Calculations on L21 Ru₂TiGa with DFT-r2SCAN yield an intensity reflection coefficient at 450 nm of 51 %, an intensity reflection coefficient at 550 nm of 51 %, an intensity reflection coefficient at 633 nm of 50 % and an intensity reflection coefficient at 650 nm of 50 %. With DFT-r2SCAN, we obtain for ScPdZn (Cmcm) an intensity reflection coefficient at 450 nm of 41 %, an intensity reflection coefficient at 550 nm of 47 %, an intensity reflection coefficient at 633 nm of 58 % and an intensity reflection coefficient at 650 nm of 60 %. With DFT-r2SCAN, we obtain for Sc₅Cu₄Zn (P4/mmm) an intensity reflection coefficient at 450 nm of 34 %, an intensity reflection coefficient at 550 nm of 37 %, an intensity reflection coefficient at 633 nm of 44 % and an intensity reflection coefficient at 650 nm of 45 %. With DFT-r2SCAN, we obtain for In3GaSn2 (Cmmm) an intensity reflection coefficient at 450 nm of 83 %, an intensity reflection coefficient at 550 nm of 83 %, an intensity reflection coefficient at 633 nm of 82 % and an intensity reflection coefficient at 650 nm of 82 %. With DFT-r2SCAN, we obtain for ScIrPdGa (F-43m) an intensity reflection coefficient at 450 nm of 39 %, an intensity reflection coefficient at 550 nm of 42 %, an intensity reflection coefficient at 633 nm of 43 % and an intensity reflection coefficient at 650 nm of 45 %. With DFT-r2SCAN, we obtain for Ca₄Pd₃Zn (I4/mcm) an intensity reflection coefficient at 450 nm of 46 %, an intensity reflection coefficient at 550 nm of 57 %, an intensity reflection coefficient at 633 nm of 63 % and an intensity reflection coefficient at 650 nm of 64 %. Calculations on LaZn₅Al₇ (Imm2) with DFT-r2SCAN yield an intensity reflection coefficient at 450 nm of 77 %, an intensity reflection coefficient at 550 nm of 80 %, an intensity reflection coefficient at 633 nm of 82 % and an intensity reflection coefficient at 650 nm of 82 %. With DFT-r2SCAN, we obtain for V₅Ru₆Ir (Immm) an intensity reflection coefficient at 450 nm of 68 %, an intensity reflection coefficient at 550 nm of 65 %, an intensity reflection coefficient at 633 nm of 65 % and an intensity reflection coefficient at 650 nm of 65 %.